Se (selenium) [Pmma] / PBEsol / cell volume 88.21 Å³ / number of atoms in the cell 4
MnNa3As2 [Ibam] / r2SCAN / cell volume (Z = 4) 573.4 Å³
Sc2Cu2GeSn [P3m1] / SCAN / cell volume 104.6 Å³ / number of formula units Z 1
Co2SiGe3 [Pn-3m] / PET-OMat-S (machine-learned potential) / cell volume (12 atoms) 174.6 Å³
LiLaO2 [R-3m] / HSE06 / cell volume (hexagonal axes, 12 atoms) 171.9 Å³
TiBO3 (titanium borate) [C2/c] / r2SCAN+U / cell volume (Z = 4) 189.8 Å³
NbHfN2 [R-3m] / PBEsol / cell volume (hexagonal axes) 261.8 Å³ / number of formula units Z 6
IrPdSi [P-62m] / LDA / cell volume (Z = 3) 123.2 Å³
AlGa3AsN3 [Pm] / MACE-MPA-0 (machine-learned potential) / cell volume (8 atoms) 112.5 Å³
K2PdNi3O6 [C2/m] / PBE+U / cell volume (24 atoms) 392.2 Å³
ZnZrSc4 [P4/mmm] / PBEsol / cell volume (Z = 1) 129.6 Å³
As2O5 [P212121] / vdW-DF-cx / cell volume (Z = 4) 344.7 Å³